Simulation summary

Within TPSS, orthorhombic HfAl$_{5}$ in Cmmm, #65 is found to have a unit cell volume (Z = 2) of 201.0 Å³.